* hexagonal AlPdMg(0001) surface [P63/mmc]: r²SCAN surface energy per unit area 1.10 J/m^2
* MnNiIrAl [F-43m]: r²SCAN E_f -0.65 eV atom⁻¹
* BaAgN [C2/m]: r2SCAN+rVV10 absorptive part of the interband relative permittivity at 3 eV 4.1, absorptive part of the interband relative permittivity at 5 eV 3.3
* Cd0.75Mg0.25Se0.6875Te0.3125/GaSb heterostructure, pseudomorphic on GaSb(110): HSE06 with spin–orbit coupling valence band lineup (Cd0.75Mg0.25Se0.6875Te0.3125 measured from GaSb) -1.231 eV, calculated band gap Eg of Cd0.75Mg0.25Se0.6875Te0.3125 1.529 eV, calculated band gap Eg of GaSb 0.593 eV
* trigonal SnIBr (tin(II) bromide iodide) [P3m1]: r2SCAN+rVV10 zz component of the Sn electric-field-gradient tensor in its principal axis system 0.94 ×10²¹ V/m², asymmetry parameter η of the Sn EFG tensor 0.00, zz component of the I electric-field-gradient tensor in its principal axis system 3.97 ×10²¹ V/m², asymmetry parameter η of the I EFG tensor 0.00, magnitude of CQ(I) 66.0 MHz, highest ν_NQR(I) 19.8 MHz
* Tl2Ra2Ca3Cu4O12 [I4/mmm]: r2SCAN+U mean Bader charge on thallium atoms 1.42 e, mean Bader charge on radium atoms 1.60 e, mean Bader charge on calcium atoms 1.58 e, mean Bader charge on copper atoms 1.03 e, mean Bader charge on oxygen atoms -1.24 e
* monoclinic IrCs2Te3O12 [C2/m]: r²SCAN mean phonon frequency 351 cm-1, equivalent Debye temperature for the first phonon frequency moment 673 K, widest phononic band gap 31 cm-1, zero-point vibrational energy (ZPVE) 65.3 meV per atom, constant-volume specific heat capacity at 298 K 0.332 J/(g K)
* Fm-3m Fe3Si(100) on P4mm PbTiO3(100): r2SCAN+rVV10 with HSE06 band edges (remark: this method failed a lab check: a barrier's change between two metals on one substrate) Schottky barrier to the conduction band 0.878 eV, Schottky barrier to the valence band 1.98 eV
* ε-vanadium oxyphosphate [Cc], p-type carriers: HSE06 with spin–orbit coupling thermoelectric power (TEP) at 600 K with doping of 1e+18 per cubic centimetre 786 μV K⁻¹, thermoelectric power (TEP) at 600 K with doping of 1e+19 per cubic centimetre 588 μV K⁻¹, thermoelectric power (TEP) at 600 K with doping of 1e+20 per cubic centimetre 390 μV K⁻¹, thermoelectric power (TEP) at 600 K with doping of 1e+21 per cubic centimetre 193 μV K⁻¹
* tetragonal GdLiOSe [P4/nmm]: r2SCAN shifted to the HSE06 gap refractive index in the long-wavelength limit 2.28, high-frequency dielectric constant 5.19, RI at 589 nm 2.37, Δn (long-wavelength limit) 0.091, birefringence (λ = 589 nm) 0.106, constringence 19
* Cu2Al2Te3S [C2], Mg on Al's site: HSE06 (0/-) defect level above the top of the valence band 0.06 eV, (0/-) defect level below the bottom of the conduction band 2.00 eV
* orthorhombic AlCuSeS [I212121], Cu vacancy: r2SCAN with HSE06 band edges (0/-) defect level above the top of the valence band 0.15 eV, (0/-) defect level below the bottom of the conduction band 2.47 eV
* monoclinic Al2AgCuTa2 [C2/m]: HSEsol average DOS within approximately ±0.4 eV of the Fermi level 0.392 states/eV per atom, alloy formation enthalpy from the Imma parent compounds TaCuAl and TaAgAl 5.068 meV per atom
* tetragonal Al2PdNi [P4/mmm]: r²SCAN E_f -0.77 eV atom⁻¹
* rhombohedral SnLa2PbO6 [R3]: PBEsol c13 75.50 GPa, c33 80.02 GPa, c44 39.37 GPa, Hill-averaged Poisson ratio 0.340, polycrystalline longitudinal elastic wave velocity vl 4.433 km/s, aggregate shear-wave velocity VS 2.181 km/s
* Mg2SnGeP4 [I-4]: HSE06 calculated energy gap 2.27 eV
* Sc2Se3(001)/Ca4As2O(001) stack: r2SCAN+rVV10 W_sep 0.652 J/m^2, shortest nearest-neighbor distance across the interface 2.79 Å, interface dipole barrier 0.920 eV
* Y3Ir2Al9 [Immm]: r²SCAN calculated energy gap 0.00 eV
* orthorhombic AlY3O6 [Cmc21], O vacancy, 8b site (0.16, 0.02, 0.27): r2SCAN with HSE06 band edges PL FWHM (300 K, hole capture, initial charge +1) 0.64 eV
* orthorhombic HgAg2GeTe4 [Pmn21]: r2SCAN+rVV10 density 6.57 g cm⁻³, atomisation energy per atom 2.73 eV atom⁻¹, total density of states (TDOS) at EF 0.004 per eV per atom
* Rh2IrGa3 [P4/mmm], (103) surface, ending in Rh2IrGa3 over Rh2IrGa3: r²SCAN vertical relaxation of surface gallium (negative towards the centre of the slab) 0.17 Å, vertical relaxation of surface rhodium (negative towards the centre of the slab) -0.11 Å, vertical relaxation of surface iridium (negative towards the centre of the slab) -0.14 Å
* NbTe2 [P63/mmc]: r2SCAN+rVV10 E_f -0.54 eV atom⁻¹
* monoclinic BaYbCN2Cl2 [Cm]: r²SCAN closest C–N contact distance 1.23 Å, closest Yb–N contact distance 2.46 Å, closest Ba–N contact distance 2.73 Å, closest Yb–Cl contact distance 2.85 Å
* orthorhombic Pt2Co2Hf3Si5 [Pmm2]: OFR2 average DOS within approximately ±0.4 eV of the Fermi level 0.480 states/eV per atom